First-principles data

Formula & Symmetry & System & Functional & Remark & Result \\
\hline
Mg3Ni3MnO8 & R-3m & - & r2SCAN+U & - & mean on site force constant (Mg) 177 N/m; mean on site force constant (Ni) 202 N/m; mean on site force constant (Mn) 513 N/m; mean on site force constant (O) 209 N/m \\
Zn₁₂Ni₅Y₂ & R-3m & - & DFT-r2SCAN & - & field gradient Vzz (Y) 0.34 ×10²¹ V/m²; field gradient's asymmetry (Y) 0.00 \\
IrNbZr₂ & P4/mmm & - & DFT-r2SCAN & metallic, and in good metals electrons carry most of the heat & bulk over shear modulus 4.67; longitudinal sound speed 4.47 km/s; transverse sound speed 1.82 km/s; mean sound speed 2.07 km/s; Debye temperature 232 K; minimum lattice thermal conductivity 0.64 W/(m K) \\
Sr2MnTiO6 & Fm-3m & (111) surface, ending in half a plane of Mn over SrO3, from the bulk band edges & DFT-HSE06 & - & surface ionization energy 5.04 eV \\